DFT results

r2SCAN meta-GGA predicts that ZrTiRh₄Sn₂ [P4/mmm] has a magnetic moment per formula unit of 0.00 μB.
DFT (PBE) gives Al₄O₅F₂ [Amm2] a total magnetic moment of 0.00 μB/formula unit.
r2SCAN meta-GGA gives PbPdF₄ [I4/mcm] a magnetic moment of 0.00 μB/formula unit.
r2SCAN+rVV10 gives La₃Cu₃Bi₄ [I4̄3d] a net moment per formula unit of 0.00 μB.
optB88-vdW gives Hf₂VPtSe₆Te₂ [Pm] (remark: another spin order may be lower) a magnetic moment of 1.28 μB per formula unit.
DFT (PBE) gives MnFeAs [P6̄2m] (remark: other calculations of this phase find no net moment) a net moment per formula unit of 4.44 μB.
r2SCAN meta-GGA gives VFeNiRh [Pmmm] a magnetic moment per formula unit of 1.79 μB.
LDA+SOC gives SrRuO₃ [I4/mcm] a magnetic moment of 1.27 μB/formula unit.
r2SCAN+SOC predicts that La₂Rh₄CoBi₃ [P4̄m2] (remark: another spin order may be lower) has a total spin moment of 2.39 μB per formula unit.
r2SCAN meta-GGA predicts that TaWB2 [Amm2] has a total magnetic moment of 0.00 μB per formula unit.
r2SCAN meta-GGA gives YAl₂ [Fd3̄m] a net magnetic moment of 0.00 μB per formula unit.
r2SCAN meta-GGA gives Mn2Co5Si12 [P4/mmm] a total magnetization per formula unit of 0.00 Bohr magnetons.
r2SCAN meta-GGA gives RuFe₃Cd₄ [P4/mmm] (remark: another spin order may be lower) a magnetic moment per formula unit of 9.27 μB.
r2SCAN meta-GGA predicts that YTa₂Ru₃ [P4/mmm] has a net magnetic moment of 0.00 μB per formula unit.
r2SCAN meta-GGA predicts that ZrMnGeH [P4/nmm] has a total magnetic moment of 2.41 μB/formula unit.
DFT (PBE) gives Fe₂Ni₅ [C2/m] (remark: another spin order may be lower) a magnetic moment of 8.38 μB/formula unit.